Formula  Space group  Case  Theory  Median mean free path of heat-carrying phonons [nm]  v_median of heat-carrying phonons [km/s]  Median τph (heat carriers) [ps]
Sr2BiRuO6  P21/c  at 300 K  DFT (r2SCAN)  2.1  1.9  1.4